BeI2 (beryllium diiodide) [I4_1/acd, #142] / HSEsol / unit-cell volume: 3292 Å³ / number of atoms in the cell: 96 / volume per atom: 34.29 Å³
Ba3Nb4O12 [P4/mmm, #123] / DFT-HSE06 / unit-cell volume: 262.0 Å³ / number of atoms in the cell: 19
LaPt2Si [Cmcm, #63] / DFT-r2SCAN / unit-cell volume (16 atoms): 319.8 Å³ / volume per atom: 19.99 Å³
Ti2CO [R-3m, #166] / DFT-PBEsol / unit-cell volume (hexagonal axes, Z = 3): 117.5 Å³ / volume per atom: 9.791 Å³